Simulation summary

Compound; Space group; Functional; Result
TaTiSi2; Cmmm; DFT (r2SCAN); "unit cell volume (8 atoms) 120.9 Å³; volume per atom 15.11 Å³"
In2PSb; I-42d; PET-MAD-S 1.6 (machine-learned potential); "cell volume 478.7 Å³; number of formula units Z 4; volume per atom 29.92 Å³"
AuGeTe4; C2/m; rev-vdW-DF2; volume of the conventional unit cell (Z = 2) 334.5 Å³
Sc2Te3 (scandium sesquitelluride); C2/c; PET-OMAD-S (machine-learned potential); "unit cell volume (20 atoms) 571.6 Å³; volume per atom 28.58 Å³"
FeIr2Be; Fm-3m; DFT (r2SCAN); "unit-cell volume 196.5 Å³; number of atoms in the cell 16; volume per atom 12.28 Å³"
KYNb2Cl12; P4/mcc; r2SCAN+rVV10; "conventional cell volume 827.8 Å³; number of atoms in the cell 32; volume per atom 25.87 Å³"
CaRh2O6; P-31m; DFT (r2SCAN); volume of the conventional unit cell (Z = 1) 114.2 Å³
Be2AlGaSi2N6; P1; SevenNet-l3i5 (machine-learned potential); "conventional cell volume 112.1 Å³; number of atoms in the cell 12"